Simulation summary

CuRhZn₂ (Fm3̄m)
functional: r2SCAN meta-GGA
electrons per atom (filled shells, Rh 4d): 8.9
band centre from the Fermi level (filled shells, Rh 4d): -2.53 eV
electrons per atom (filled shells, Cu 3d): 9.8
band centre from the Fermi level (filled shells, Cu 3d): -3.35 eV
electrons per atom (filled shells, Zn 3d): 10
band centre from the Fermi level (filled shells, Zn 3d): -7.53 eV

C12H19N3O2 (P-1)
functional: r2SCAN+rVV10
electrons per atom (filled shells, C 2p): 2.7
band centre from the valence band top (filled shells, C 2p): -4.75 eV
electrons per atom (filled shells, H 1s): 0.6
band centre from the valence band top (filled shells, H 1s): -4.60 eV
electrons per atom (filled shells, O 2p): 4.6
band centre from the valence band top (filled shells, O 2p): -3.23 eV

GeRh₅Ti₂ (Pbam)
functional: r2SCAN meta-GGA
electrons per atom (filled shells, Ge 4p): 2.9
band centre from the Fermi level (filled shells, Ge 4p): -4.44 eV

Y2InGa3 (Fmmm)
functional: r2SCAN meta-GGA
electrons per atom (filled shells, Ga 4s): 1.0
band centre from the Fermi level (filled shells, Ga 4s): -7.25 eV
electrons per atom (filled shells, Ga 4p): 2.4
band centre from the Fermi level (filled shells, Ga 4p): -2.87 eV

Cu₁₁Ga₃ (Amm2)
functional: r2SCAN meta-GGA
electrons per atom (filled shells, Cu 3d): 9.7
band centre from the Fermi level (filled shells, Cu 3d): -3.34 eV
electrons per atom (filled shells, Ga 4s): 1.3
band centre from the Fermi level (filled shells, Ga 4s): -7.32 eV
electrons per atom (filled shells, Ga 4p): 2.9
band centre from the Fermi level (filled shells, Ga 4p): -4.04 eV

Pd5PtSb2 (Pbam)
functional: r2SCAN meta-GGA
electrons per atom (filled shells, Sb 5p): 3.1
band centre from the Fermi level (filled shells, Sb 5p): -5.18 eV

Y2FeB6 (Pbam)
functional: r2SCAN meta-GGA
electrons per atom (filled shells, Y 4d): 2.0
band centre from the Fermi level (filled shells, Y 4d): -3.98 eV
electrons per atom (filled shells, Fe 3d): 6.8
band centre from the Fermi level (filled shells, Fe 3d): -2.11 eV
electrons per atom (filled shells, B 2p): 2.5
band centre from the Fermi level (filled shells, B 2p): -4.24 eV

La₂MgPd₄Sn₃ (P4̄m2)
functional: r2SCAN meta-GGA
electrons per atom (filled shells, La 5d): 2.1
band centre from the Fermi level (filled shells, La 5d): -2.06 eV
electrons per atom (filled shells, La 4f): 0.1
band centre from the Fermi level (filled shells, La 4f): -1.69 eV
electrons per atom (filled shells, Pd 4d): 9.4
band centre from the Fermi level (filled shells, Pd 4d): -3.26 eV

Cm₂B₄O₉ (P1̄)
functional: r2SCAN meta-GGA
electrons per atom (filled shells, Cm 6d): 1.1
band centre from the valence band top (filled shells, Cm 6d): -3.50 eV
electrons per atom (filled shells, Cm 5f): 7.1
band centre from the valence band top (filled shells, Cm 5f): -0.87 eV
electrons per atom (filled shells, B 2p): 1.0
band centre from the valence band top (filled shells, B 2p): -5.98 eV

ordered Hg₀.₈Cd₀.₂Se (I4̄m2)
functional: r2SCAN+rVV10
electrons per atom (filled shells, Hg 5d): 10
band centre from the Fermi level (filled shells, Hg 5d): -6.59 eV
electrons per atom (filled shells, Cd 4d): 10
band centre from the Fermi level (filled shells, Cd 4d): -8.25 eV
electrons per atom (filled shells, Se 4p): 5.0
band centre from the Fermi level (filled shells, Se 4p): -2.48 eV

C₇H₁₆N₂O₄ (P2₁)
functional: r2SCAN+rVV10
electrons per atom (filled shells, C 2p): 2.6
band centre from the valence band top (filled shells, C 2p): -4.89 eV
electrons per atom (filled shells, H 1s): 0.6
band centre from the valence band top (filled shells, H 1s): -5.18 eV
electrons per atom (filled shells, O 2p): 4.7
band centre from the valence band top (filled shells, O 2p): -2.81 eV

RhTaTe₄ (Pmn2₁)
functional: r2SCAN+rVV10
electrons per atom (filled shells, Te 5p): 4.1
band centre from the Fermi level (filled shells, Te 5p): -3.46 eV

TlBiCd2O6 (P21/c)
functional: r2SCAN meta-GGA
electrons per atom (filled shells, Tl 6s): 0.8
band centre from the valence band top (filled shells, Tl 6s): -5.28 eV
electrons per atom (filled shells, Tl 6p): 0.8
band centre from the valence band top (filled shells, Tl 6p): -2.96 eV
electrons per atom (filled shells, Bi 6s): 1.0
band centre from the valence band top (filled shells, Bi 6s): -8.64 eV

BiSb (R-3m)
functional: r2SCAN+rVV10
electrons per atom (filled shells, Bi 6s): 1.9
band centre from the Fermi level (filled shells, Bi 6s): -11.13 eV
electrons per atom (filled shells, Bi 6p): 3.1
band centre from the Fermi level (filled shells, Bi 6p): -2.99 eV
electrons per atom (filled shells, Sb 5s): 1.8
band centre from the Fermi level (filled shells, Sb 5s): -9.24 eV

C₁₅H₁₉AuClN₃O (P2₁)
functional: r2SCAN+rVV10
electrons per atom (filled shells, C 2p): 2.9
band centre from the valence band top (filled shells, C 2p): -4.46 eV
electrons per atom (filled shells, O 2p): 4.6
band centre from the valence band top (filled shells, O 2p): -3.23 eV
electrons per atom (filled shells, Cl 3p): 5.6
band centre from the valence band top (filled shells, Cl 3p): -1.70 eV

Ir₂NbNi (P4/mmm)
functional: r2SCAN meta-GGA
electrons per atom (filled shells, Nb 4d): 4.2
band centre from the Fermi level (filled shells, Nb 4d): -3.89 eV
electrons per atom (filled shells, Ni 3d): 8.7
band centre from the Fermi level (filled shells, Ni 3d): -2.30 eV
electrons per atom (filled shells, Ir 5d): 7.9
band centre from the Fermi level (filled shells, Ir 5d): -3.60 eV